DFT results

Compound, Space group, Method, Unit cell volume (14 atoms) [Å³], Volume per atom [Å³]
ZnCdN12, P1, r²SCAN, 208.5, 14.89